Compound & Symmetry & Functional & Result \\
\hline
rhombohedral SnCr$_{3}$Cu$_{2}$S$_{8}$ & R$\bar{3}$m, #166 & DFT (r2SCAN) & Cr quadrupolar coupling constant C$_{Q}$ (absolute value) 1.92 MHz; highest nuclear quadrupole resonance frequency of chromium 0.963 MHz; Sn-site V$_{zz}$ -0.76 ×10²¹ V/m²; EFG asymmetry (Sn) 0.00 \\
monoclinic MnKRbI$_{4}$ & P2$_{1}$/m, #11 & r²SCAN+U+rVV10 & K quadrupolar coupling constant C$_{Q}$ (absolute value) 1.03 MHz; highest nuclear quadrupole resonance frequency of potassium 0.570 MHz; Mn-site V$_{zz}$ 0.88 ×10²¹ V/m²; EFG asymmetry (Mn) 0.20; Mn quadrupolar coupling constant C$_{Q}$ (absolute value) 7.03 MHz; highest nuclear quadrupole resonance frequency of manganese 2.09 MHz \\